AgCuO2 (Pmmm) by r2SCAN => net spin moment 0.04 μ_B/atom
BiGa2S4 (P4/nnc), holes by r2SCAN with spin–orbit coupling => thermopower S with 1e+18 carriers/cm³ at 600 K 752 μV/K, thermopower S with 1e+19 carriers/cm³ at 600 K 553 μV/K, thermopower S with 1e+20 carriers/cm³ at 600 K 356 μV/K, thermopower S with 1e+21 carriers/cm³ at 600 K 165 μV/K
monoclinic FeCo2Pt5Ni2 (P2/m) by SevenNet-0 (machine-learned potential) => formation energy per atom -0.11 eV atom⁻¹
C8H6ClNO (P21/c) by r2SCAN+rVV10 => C 2p orbital occupancy per atom 2.7, occupied C 2p band centre relative to the VBM -5.40 eV, H 1s orbital occupancy per atom 0.6, occupied H 1s band centre relative to the VBM -6.54 eV, O 2p orbital occupancy per atom 4.7, occupied O 2p band centre relative to the VBM -3.98 eV
Sr2CaBr6 (C2/m), +1.5% uniaxial strain along [001] by PET-OMAD-S+D3(BJ) (machine-learned potential) => E_strain 0.713 meV per atom, uniaxial stress (tension positive) 0.482 GPa
a-AlN, ytterbium at the aluminum position by HSE06 (remark: this method failed its lab check in oxides; a learned potential made the glass; the carrier often lies away from the defect) => σ[ε(+1/0)] over sites, level referenced to the VBM 0.34 eV
orthorhombic Rb2Co3S4 (Ibam) by HSE06 => theoretical band gap 2.61 eV
hexagonal BaCdOSe (P6_3mc) by r2SCAN+D4 (remark: without LO-TO splitting) => highest Γ-point phonon frequency 515 cm⁻¹